DFT results

CsCl-type MnNi, +4.5% [111] uniaxial strain, lateral dimensions fixed by r2SCAN+SOC → magnetic moment 2.4 Bohr magnetons per atom
RbBiCoF6 (P3) by r2SCAN+U → magnetic moment 0.3 Bohr magnetons per atom
Al2Ca5Sb6 (Pbam) by HSE06+D3 → magnetic moment 0.0 Bohr magnetons per atom
Sr3Fe3TaSi2O14 (P321) by r2SCAN+U (remark: the magnetic order is undecided) → magnetic moment 0.2 Bohr magnetons per atom
BiRuF7 (P-1) by r2SCAN+rVV10 → magnetic moment 0.0 Bohr magnetons per atom
LaNbO6Te (P-1) by HSE → magnetic moment 0.0 Bohr magnetons per atom
ZrSnSe4 (P-3m1) by optB86b-vdW → magnetic moment 0.0 Bohr magnetons per atom
RuVO4 (Cc) by r2SCAN+U (remark: the magnetic order is undecided) → magnetic moment 0.0 Bohr magnetons per atom